Within r²SCAN, Ni12AlSn3 [P4/mmm] is found to have a μ_0M_s of 0.081 T and a spin polarization P at the Fermi energy of -51 %.
Within r²SCAN, Y2HfCu4Ge4 [Immm] is found to have a density of states at the Fermi level of 0.25 per eV per atom.